DFT results

We ran r2SCAN on Au8In2Sn (Immm) and found that its unscreened free-electron (Drude) plasma energy is 5.65 eV, its minimum unscreened plasma energy over polarizations is 5.11 eV, its plasmonic quality factor −ε1/ε2 at 633 nm is 1.0, its percentage of solar radiation absorbed by an opaque slab is 24 %, its visible transmittance T_vis at a film thickness of 10 nm is 25 % and its bandwidth of hyperbolic dispersion is 0.00 eV.